Computed values

crystal & symmetry & method & result \\
\hline
SnO$_{2}$ & P6$_{2}$22 & PBE & unit cell volume 209.5 Å³; number of formula units Z 3 \\
face-centered cubic Pd & - & PBE & unit cell volume 61.11 Å³; number of atoms in the cell 4; volume per atom 15.28 Å³ \\
CdSn$_{2}$Br$_{6}$ & C2/m & rVV10 & unit cell volume 554.8 Å³; number of atoms in the cell 18 \\
In$_{2}$GaTe$_{3}$ & I4/mmm & r2SCAN & unit cell volume (Z = 2) 345.2 Å³ \\